formula; symmetry; functional; calculated absorber energy bandgap (Eg) in the photodiode [eV]
MoTeSe; P-3m1; HSE06, with r2SCAN's spin-orbit correction; 0.93